CsCrS2 (Immm)
functional: PBEsol
total spin moment: 0.45 μB per formula unit

Fe2Ge (Pbcm)
functional: r²SCAN
net magnetic moment: 4.10 μB per formula unit

V2Mn2BaO8 (I41/acd)
functional: r2SCAN+U
magnetic moment per formula unit: 0.00 μB

cesium platinide (P63/mmc)
functional: r²SCAN
net magnetic moment: 0.00 μB per formula unit

In3CoSr2 (P63/mmc)
functional: r²SCAN
net moment per formula unit: 0.00 μB

Rh4U3Ge4 (I-43m)
functional: r²SCAN
total magnetic moment: 10.11 μB/formula unit

ilmenite-type TiSnO3 (R-3)
functional: HSE06+D3
total magnetic moment per formula unit: 0.00 μB

molybdenum disulfide (P63/mmc)
functional: r2SCAN+D4
total magnetic moment per formula unit: 0.00 μB